Computed values

[r²SCAN] Ge2 La2 Ni1 (space group C2/m): Fermi-level DOS projected onto La 5d orbitals (per eV per La atom) = 0.83, Fermi-level DOS projected onto La 4f orbitals (per eV per La atom) = 0.088, Fermi-level DOS projected onto Ni 3d orbitals (per eV per Ni atom) = 0.62, Fermi-level DOS projected onto Ge 4s orbitals (per eV per Ge atom) = 0.018, Fermi-level DOS projected onto Ge 4p orbitals (per eV per Ge atom) = 0.36
[r²SCAN] Au1 Ca1 In5 (space group P4/mmm): reflectance dip wavelength = 440 nm, reflectance at the dip = 65 %
[r2SCAN+rVV10] Ag1 Bi1 Rb2 (space group Cmcm): E_f = -0.39 eV/atom
[r2SCAN+rVV10] Hf2Sb3Te (space group Pnnm): modulus of elasticity in shear = 45 GPa, Young's modulus of elasticity = 116 GPa
[r²SCAN] Cu2 S3 Si1 (space group Cmc21), at 300 K: median mean free path of heat-carrying phonons = 210 nm, median speed of heat-carrying phonons = 2.8 km s⁻¹, median relaxation time of heat-carrying phonons = 70 ps
[r2SCAN+SOC] Na2 O3 Sn1 (space group C2/c), p-type conduction (remark: The holes are so heavy that they may hop rather than move in bands, which the calculation assumes): maximum power factor per unit relaxation time (PF/τ) at 600 K = 13 ×10¹⁰ W/(m K² s)
[r2SCAN+rVV10] As2 Sn1 Zn1 (space group R3m), at 600 K: median mean free path of heat-carrying phonons = 75 nm, median speed of heat-carrying phonons = 2.2 km s⁻¹, median relaxation time of heat-carrying phonons = 36 ps
[r2SCAN+rVV10] Ga2 Sr1 Te4 (space group Cccm), at 600 K: lattice thermal conductivity = 0.94 W m-1 K-1, phonon thermal conductivity of the isotopically pure crystal = 0.95 W m-1 K-1, phonon thermal conductivity for a grain size of 100 nm = 0.76 W m-1 K-1, lattice thermal diffusivity = 0.75 mm²/s, isochoric volumetric heat capacity = 1.25 MJ/(m³ K), heat-capacity-weighted anharmonic linewidth-to-frequency ratio in percent = 3.3
[diffusion Monte Carlo on cohesion (with LDA's fixed nodes)] O11 Y2 Zr4 (space group Cc): diffusion Monte Carlo cohesive energy = 7.56 eV/atom
[r²SCAN] LaYUO6 (space group P-31c): E_f = -3.60 eV/atom
[r2SCAN+rVV10 and r2SCAN] H4 Na1 O8 P1 S1 (space group P21): highest electromechanical coupling k² in the thickness-shear mode = 8.7 %, maximum e31,f of a clamped film = 0.24 C/m2, maximum harvesting FOM (e31,f)²/(ε_0ε_r) = 1.1 GPa
[r²SCAN] Ag1 Ca2 (space group I4/mcm): modulus of elasticity in shear = 12.4 GPa, Young's modulus of elasticity = 32.6 GPa, lateral contraction ratio ν = 0.32, density = 3.35 g cm⁻³, K = 30.1 GPa, universal anisotropy = 0.09
[r²SCAN] Au1 Ga1 Zr3 (space group P42nm): calculated band-gap energy = 0.00 eV
[HSE] UPdSb2 (space group P4/nmm): calculated band-gap energy = 0.00 eV
[HSE] Ba3 Cu2 Fe2 O5 Se2 (space group I4/mmm): calculated band-gap energy = 1.49 eV
[r2SCAN+rVV10] Ce2 K1 Na1 S4 (space group Imma): calculated minimum direct band gap = 0.43 eV
[r2SCAN on a learned potential's paths] MoN (space group P63/mmc), N migration by the vacancy mechanism, path: the easiest: migration barrier Em = 2.13 eV
[r²SCAN] MoNi2Si2 (space group P4/mbm): DOS at the Fermi level = 0.13 per eV per atom
[r2SCAN+U] As1 Co1 O6 Sr1 (space group P312): ΔE_hull = 136 meV/atom, density = 4.73 g cm⁻³
[r2SCAN-L] Ag2 Fe1 Sc6 (space group Amm2), +1.6% biaxial strain in the (010) plane: density of states within about 0.2 eV of the Fermi energy = 1.658 states/eV per atom, strain-induced change in total energy = 1.375 meV/atom, average in-plane stress (σxx + σyy)/2 (tensile > 0) = 0.259 GPa
[PET-MAD-S 1.6 (machine-learned potential)] AgHg2InSe4 (space group I-42m), -2% biaxial strain in the (001) plane (remark: without LO-TO splitting): highest phonon wavenumber at q = 0 (without LO–TO splitting) = 196 cm^-1
[MS1] C2 N1 Zr4 (space group Cmmm): density of states within about 0.4 eV of the Fermi energy = 0.312 states/eV per atom
[r²SCAN] Ga5PAsSb3 (space group R3m), +1.6% biaxial strain in the (10-10) plane: wavenumber of the lowest-lying optical phonon at the Brillouin zone centre (negative if imaginary) = 37.27 cm^-1
[r²SCAN] Bi1 Ga1 O6 Ru1 (space group P42nm), at 600 K: cutoff frequency for 50% of the phonon heat transport = 69 cm^-1, cutoff frequency for 90% of the phonon heat transport = 192 cm^-1